First-principles data

Ru$_4$SiGe (Pmc2$_1$, No. 26) was studied in r²SCAN, where its volume of the conventional unit cell equals 160.5 Å³ and its number of formula units Z equals 2.
Pb$_3$HgSe$_2$Te$_2$ (Cmmm, No. 65) was studied in GFN1-xTB (tight binding), where its volume of the conventional unit cell (16 atoms) equals 439.5 Å³.
Within r²SCAN, NbW (Cmmm, No. 65) is found to have a volume of the conventional unit cell (4 atoms) of 67.00 Å³ and a volume per atom of 16.75 Å³.
Rh$_2$Mo (P6$_3$/mmc, No. 194) was studied in HSE, where its volume of the conventional unit cell (Z = 2) equals 85.63 Å³.
Pt$_6$ReGe (Fm$\bar{3}$m, No. 225) was studied in r²SCAN, where its volume of the conventional unit cell (Z = 4) equals 487.0 Å³.
Rb5Br2Cl3 (C2/m) was studied in r2SCAN+rVV10, where its volume of the conventional unit cell equals 751.4 Å³ and its number of atoms in the cell equals 20.
Within LDA, Pt$_4$BaO$_8$ (R$\bar{3}$m, No. 166) is found to have a volume of the conventional unit cell (hexagonal axes) of 597.8 Å³, a number of formula units Z of 3 and a volume per atom of 15.33 Å³.
ErFeO3 (Pnma) was studied in r2SCAN+U, where its volume of the conventional unit cell (20 atoms) equals 221.2 Å³.
Within r²SCAN, IrEuNaH$_6$ (F$\bar{4}$3m, No. 216) is found to have a volume of the conventional unit cell of 399.6 Å³, a number of formula units Z of 4 and a volume per atom of 11.10 Å³.
Within MACE-MPA-0 (machine-learned potential), Be$_2$SeTe (P$\bar{4}$m2, No. 115) is found to have a volume of the conventional unit cell (4 atoms) of 81.20 Å³.
Within vdW-DF-cx, Ni$_3$IrLu$_2$ (R$\bar{3}$m, No. 166) is found to have a volume of the conventional unit cell (hexagonal axes) of 269.1 Å³ and a number of formula units Z of 3.
Within r²SCAN, In$_2$PAs (P3m1, No. 156) is found to have a volume of the conventional unit cell of 108.3 Å³ and a number of formula units Z of 1.
AuRhLa$_3$O (P2$_1$/m, No. 11) was studied in r²SCAN, where its volume of the conventional unit cell equals 324.5 Å³, its number of formula units Z equals 2 and its volume per atom equals 27.04 Å³.
Al$_4$PAs$_2$Sb (Pmm2, No. 25) was studied in GGA-PBE, where its volume of the conventional unit cell equals 194.6 Å³ and its number of formula units Z equals 1.
Within vdW-DF-cx, PbRuO4 (Cmmm) is found to have a volume of the conventional unit cell of 155.1 Å³ and a number of formula units Z of 2.
Within GGA-PBEsol, NaNiO$_2$ (sodium nickel oxide) (P2$_1$/c, No. 14) is found to have a volume of the conventional unit cell of 78.15 Å³ and a number of formula units Z of 2.
Within HSE, HfZrFe4 (P-3m1) is found to have a volume of the conventional unit cell of 185.9 Å³ and a number of formula units Z of 2.
Within r²SCAN, Sn$_4$Au$_3$PdBa$_2$ (P$\bar{4}$m2, No. 115) is found to have a volume of the conventional unit cell of 258.7 Å³ and a number of atoms in the cell of 10.
Bi$_2$Au$_3$Cs$_3$ (P2$_1$/m, No. 11) was studied in r²SCAN, where its volume of the conventional unit cell (Z = 2) equals 670.6 Å³.
Within r²SCAN, GaAlCu$_2$S$_4$ (I$\bar{4}$, No. 82) is found to have a volume of the conventional unit cell of 295.5 Å³ and a number of formula units Z of 2.
Within r²SCAN, TaVGa (Imma) is found to have a volume of the conventional unit cell of 181.1 Å³ and a number of formula units Z of 4.
Within MACE-MPA-0 (machine-learned potential), Al2SiSe (R-3m) is found to have a volume of the conventional unit cell (hexagonal axes, 12 atoms) of 215.9 Å³.
Mn23B6 (Fm-3m) was studied in r²SCAN, where its volume of the conventional unit cell equals 1305 Å³ and its number of atoms in the cell equals 116.
CuSeO3 (P21/c) was studied in r2SCAN+rVV10, where its volume of the conventional unit cell (Z = 4) equals 267.4 Å³.